When La₅Cu₂Au (I4/mcm) is calculated with DFT (r2SCAN), the bulk modulus under hydrostatic loading is 45.8 GPa.
When bismuth niobate (C2/c) is calculated with DFT (r2SCAN), the bulk modulus under hydrostatic loading is 132 GPa.
We ran DFT (r2SCAN) on La₃PdZn₂ (P4/mmm) and found that its bulk modulus under hydrostatic loading is 56.2 GPa.
When Hf7P4 (C2/m) is calculated with DFT (r2SCAN), the bulk modulus under hydrostatic loading is 157 GPa.
We ran DFT (r2SCAN) on YFeSi2 (P21/m) and found that its bulk modulus under hydrostatic loading is 112 GPa.
When InGaAlSb3 (Imm2) is calculated with r²SCAN+rVV10, the bulk modulus under hydrostatic loading is 52.8 GPa.
We ran r²SCAN+rVV10 on Sr₁₂Bi₄PN₃ (Im-3m) and found that its bulk modulus under hydrostatic loading is 44.5 GPa.